DFT results

| formula | space group | method | result |
|---|---|---|---|
| As₂InK₂Na | Ibam, no. 72 | r²SCAN+rVV10 | a-axis hole mass mh,a 0.60 m_0; hole mass parallel to the c-axis 1.3 m_0 |
| calcium metaborate-I | - | DFT-r2SCAN | effective mass of holes in the b direction 1.7 m_0; a-axis hole mass mh,a 3.4 m_0; hole mass parallel to the c-axis 7.4 m_0 |
| AGGS | I4̄, no. 82 | DFT-r2SCAN | effective mass of holes in the a–b plane 1.8 m_0; hole mass parallel to the c-axis 3.1 m_0 |
| Ba₂KN₄Re | P2₁, no. 4 | DFT-r2SCAN | mh at 3° to [001] 3.2 m_0; effective mass of holes in the b direction 6.0 m_0; m* of holes at 3° from the normal to (100) 9.3 m_0 |